{"compound": "SrAuCd intermetallic", "space_group": "Pnma", "method": "r²SCAN", "average net Bader charge per Sr atom [e]": 1.38, "average net Bader charge per Au atom [e]": -1.29, "average net Bader charge per Cd atom [e]": -0.09}
{"compound": "Bi2CuHfS5 (bismuth copper hafnium sulfide)", "space_group": "Cmc2_1", "method": "r²SCAN+rVV10", "average net Bader charge per Bi atom [e]": 1.18, "average net Bader charge per Cu atom [e]": 0.49, "average net Bader charge per Hf atom [e]": 2.17, "average net Bader charge per S atom [e]": -1.00}